DFT results

With r²SCAN, we obtain for Hf3AgC [Cmcm] a total DOS at the Fermi energy calculated with SOC of 0.50 per eV per atom.
With r²SCAN, we obtain for CrFe2Pt [I4/mmm] a total DOS at the Fermi energy calculated with SOC of 0.51 per eV per atom and an E_coh (SOC) of 4.66 eV atom⁻¹.